DFT results

We ran PBEsol on CdO (Fm-3m) and found that its conventional cell volume is 104.3 Å³ and its number of atoms in the cell is 8.